Calculated properties

When CuBaO₂ (Cmcm, no. 63) (calculated at 300 K) is calculated with r2SCAN, the a-axis phonon thermal conductivity κ_ph is 4.1 W m⁻¹ K⁻¹, the lattice thermal conductivity along [010] is 4.8 W m⁻¹ K⁻¹ and the κ_ph ∥ c is 8.1 W m⁻¹ K⁻¹.
When BaNdInO4 (P21/c) (at 300 K) is calculated with r2SCAN, the κ_ph is 2.1 W m⁻¹ K⁻¹, the isotopically pure κ_ph is 2.1 W m⁻¹ K⁻¹, the κ_L at 100 nm grain size is 1.6 W m⁻¹ K⁻¹, the lattice thermal diffusivity (D_lat) is 0.94 mm²/s, the ρc_v is 2.21 MJ/(m³ K) and the anharmonic phonon linewidth as a percentage of phonon frequency (weighted by heat capacity) is 4.6.
When CaO₂ (Pna2₁, no. 33) (calculated at 300 K) is calculated with r2SCAN, the κ_ph is 7.8 W m⁻¹ K⁻¹, the isotopically pure κ_ph is 7.9 W m⁻¹ K⁻¹, the κ_L at 100 nm grain size is 6.0 W m⁻¹ K⁻¹, the lattice thermal diffusivity (D_lat) is 2.9 mm²/s, the ρc_v is 2.68 MJ/(m³ K) and the anharmonic phonon linewidth as a percentage of phonon frequency (weighted by heat capacity) is 1.4.
We ran r2SCAN+rVV10 on ordered W₀.₅Mo₀.₅S₂ (P-3m1, no. 164) (calculated at 600 K) and found that its κ_ph is 48 W m⁻¹ K⁻¹, its isotopically pure κ_ph is 54 W m⁻¹ K⁻¹, its κ_L at 100 nm grain size is 22 W m⁻¹ K⁻¹, its lattice thermal diffusivity (D_lat) is 22 mm²/s, its ρc_v is 2.19 MJ/(m³ K) and its anharmonic phonon linewidth as a percentage of phonon frequency (weighted by heat capacity) is 0.38.